We ran r2SCAN+rVV10 on monoclinic In2SnSbTe4 (P2/m, no. 10) and found that its electrons per atom (filled shells, Sb 5s) is 1.9, its band centre from the Fermi level (filled shells, Sb 5s) is -9.13 eV, its electrons per atom (filled shells, Sb 5p) is 2.8, its band centre from the Fermi level (filled shells, Sb 5p) is -3.74 eV, its electrons per atom (filled shells, Te 5s) is 1.8 and its band centre from the Fermi level (filled shells, Te 5s) is -11.57 eV.